Computed values

- Ag$_{2}$GeS$_{3}$ (Cmc2$_{1}$): DFT (PBEsol) cell volume (Z = 4) 519.1 Å³
- Nb$_{4}$B$_{2}$SnS (P$\bar{6}$m2): TM volume of the conventional unit cell 120.5 Å³, number of formula units Z 1
- AgAu (P4/mmm): EAM (force field) cell volume V (Z = 1) 33.50 Å³
- Ag2SiP2 (I-42d): r2SCAN meta-GGA volume of the conventional unit cell 367.0 Å³, number of atoms in the cell 20